Calculated properties

We ran r2SCAN+rVV10 on BaSr2PtBO2N (P4/nmm) and found that its total magnetic moment per formula unit is 0.00 μB.

When NaCu2HfCl8 (P-1) is calculated with r2SCAN+rVV10, the total magnetic moment per formula unit is 0.00 μB.

When Co₄B₆O₁₃ (I4̄3m, no. 217) is calculated with r2SCAN+U, the total magnetic moment per formula unit is 0.00 μB.

We ran r2SCAN+U+rVV10 on KCo₂PdBr₈ (P1̄, no. 2) and found that its total magnetic moment per formula unit is 5.00 μB.

When Ir3Fe (P63/mmc) is calculated with HSE06 hybrid DFT (remark: not the ground state), the total magnetic moment per formula unit is 3.85 μB.